Calculated properties

Calculations on CdMn3N (Pm-3m) with r²SCAN yield a unit cell volume (5 atoms) of 66.45 Å³ and a volume per atom of 13.29 Å³.